We ran PBEsol on monoclinic Na4AuHCl2 (P2/m) and found that its unit cell volume (8 atoms) is 174.5 Å³. We ran r²SCAN+rVV10 on cubic double perovskite Sr2AlSbO6 and found that its unit cell volume is 465.6 Å³, its number of atoms in the cell is 40 and its volume per atom is 11.64 Å³. We ran PET-OMat-S (machine-learned potential) on tetragonal Pb2HfZrO6 (P4/mmm) and found that its cell volume V is 145.0 Å³ and its number of atoms in the cell is 10. We ran r²SCAN on orthorhombic AgInS2 (silver indium sulfide) (Pnma) and found that its unit cell volume is 337.8 Å³, its number of atoms in the cell is 16 and its volume per atom is 21.11 Å³.